monoclinic SrP3 in C2/m, monoclinic / strained cells' levels (r²SCAN, without spin-orbit coupling) / electron deformation potential: 2.9 eV
rhombohedral Au3SbS3 in R3c, rhombohedral, temperature: 600, bands: hse06, carriers: electrons, doping: 19 / strained cells' levels (r²SCAN, without spin-orbit coupling) / electron deformation potential: 0.5 eV